Simulation summary

Within DFT-r2SCAN, intermetallic MgAu4Al2 (P63/mmc, no. 194) is found to have a real part ε1 of the complex permittivity for 633 nm light of -25 and an imaginary part of the dielectric function at 633 nm of 32. Co4MgO28P8 (P1, no. 1) was studied in r²SCAN+U, where its calculated band gap equals 0.23 eV.